First-principles data

1. intermetallic Mg2NbIr (No. 216): r²SCAN nearest-neighbour bond length d(Mg–Ir) 2.77 Å, nearest-neighbour bond length d(Mg–Nb) 2.77 Å
2. CuZnP4O12 (No. 15): r2SCAN+U nearest-neighbour bond length d(P–O) 1.47 Å, nearest-neighbour bond length d(Cu–O) 1.96 Å, nearest-neighbour bond length d(Zn–O) 1.98 Å
3. intermetallic CoNi2CuAl4 (No. 166): r²SCAN nearest-neighbour bond length d(Ni–Al) 2.45 Å, nearest-neighbour bond length d(Co–Al) 2.46 Å, nearest-neighbour bond length d(Cu–Al) 2.51 Å
4. BiSnBS4 (No. 4): r2SCAN+rVV10 nearest-neighbour bond length d(B–S) 1.80 Å, nearest-neighbour bond length d(Bi–S) 2.60 Å, nearest-neighbour bond length d(Sn–S) 2.67 Å
5. barium aluminum oxide (BaAl4O7) (No. 62): r²SCAN nearest-neighbour bond length d(Al–O) 1.73 Å, nearest-neighbour bond length d(Ba–O) 2.88 Å
6. intermetallic Ta2CoAu (No. 99): r²SCAN nearest-neighbour bond length d(Ta–Co) 2.59 Å, nearest-neighbour bond length d(Co–Au) 2.75 Å, nearest-neighbour bond length d(Ta–Au) 2.77 Å
7. ZrSnSe3S (No. 31): r2SCAN+rVV10 nearest-neighbour bond length d(Zr–S) 2.50 Å, nearest-neighbour bond length d(Sn–Se) 2.65 Å
8. strontium gallium sulfide (SrGaS3) (No. 2): r²SCAN nearest-neighbour S–S distance 2.13 Å, nearest-neighbour bond length d(Ga–S) 2.22 Å, nearest-neighbour bond length d(Sr–S) 3.02 Å
9. ordered TiTe1.5S0.5 (No. 6): r2SCAN+rVV10 nearest-neighbour bond length d(Ti–S) 2.41 Å, nearest-neighbour bond length d(Ti–Te) 2.75 Å
10. sodium thallium chromium fluoride (NaTl2Cr3F12) (No. 12): r2SCAN+U nearest-neighbour bond length d(Cr–F) 1.87 Å, nearest-neighbour bond length d(Na–F) 2.40 Å, nearest-neighbour bond length d(Tl–F) 2.52 Å
11. potassium sodium calcium bromide (KNaCa2Br6) (No. 146): r2SCAN+rVV10 nearest-neighbour bond length d(Ca–Br) 2.85 Å, nearest-neighbour bond length d(Na–Br) 2.97 Å, nearest-neighbour bond length d(K–Br) 3.15 Å
12. intermetallic Zr2Mn7 (No. 8): r²SCAN nearest-neighbour Mn–Mn distance 2.41 Å, nearest-neighbour bond length d(Zr–Mn) 2.88 Å
13. intermetallic CaCoIn6 (No. 123): r²SCAN nearest-neighbour bond length d(Co–In) 2.69 Å, nearest-neighbour In–In distance 2.79 Å, nearest-neighbour bond length d(Ca–In) 3.43 Å
14. yttrium copper zinc germanide (Y2Cu3ZnGe4) (No. 115): r²SCAN nearest-neighbour bond length d(Cu–Ge) 2.34 Å, nearest-neighbour bond length d(Zn–Ge) 2.50 Å, nearest-neighbour bond length d(Y–Ge) 3.08 Å
15. intermetallic Fe2Co3Al (No. 65): r²SCAN nearest-neighbour bond length d(Fe–Co) 2.43 Å, nearest-neighbour bond length d(Co–Al) 2.46 Å
16. strontium zinc phosphide (SrZnP2) (No. 62): r²SCAN nearest-neighbour P–P distance 2.38 Å, nearest-neighbour bond length d(Zn–P) 2.43 Å, nearest-neighbour bond length d(Sr–P) 3.03 Å
17. potassium scandium bismuth oxide (K2Sc2Bi2O) (No. 139): r2SCAN+rVV10 nearest-neighbour bond length d(Sc–O) 2.26 Å, nearest-neighbour bond length d(Sc–Bi) 3.05 Å, nearest-neighbour bond length d(K–O) 3.28 Å
18. C16H26NiO2S4 (No. 2): r2SCAN+rVV10 nearest-neighbour bond length d(H–C) 1.09 Å, nearest-neighbour bond length d(C–O) 1.30 Å, nearest-neighbour bond length d(C–S) 1.70 Å, nearest-neighbour bond length d(Ni–S) 2.20 Å
19. Sc2SI2 (No. 166): r2SCAN+rVV10 nearest-neighbour bond length d(Sc–S) 2.58 Å, nearest-neighbour bond length d(Sc–I) 2.96 Å
20. calcium antimonide (Ca5Sb3) (No. 193): r2SCAN+rVV10 nearest-neighbour bond length d(Ca–Sb) 3.08 Å
21. CeCr2IO8 (No. 65): r²SCAN nearest-neighbour bond length d(Cr–O) 1.96 Å, nearest-neighbour bond length d(I–O) 1.98 Å, nearest-neighbour bond length d(Ce–O) 2.14 Å
22. rubidium gold arsenide (Rb2AuAs) (No. 63): r2SCAN+rVV10 nearest-neighbour bond length d(Au–As) 2.50 Å, nearest-neighbour bond length d(Rb–As) 3.49 Å
23. C12H8N2O5 (No. 15): r2SCAN+rVV10 nearest-neighbour bond length d(C–H) 1.08 Å, nearest-neighbour bond length d(O–N) 1.23 Å, nearest-neighbour bond length d(C–O) 1.37 Å, nearest-neighbour C–C distance 1.38 Å
24. BaO2 (C2/c): r²SCAN nearest-neighbour O–O distance 1.46 Å, nearest-neighbour bond length d(Ba–O) 2.57 Å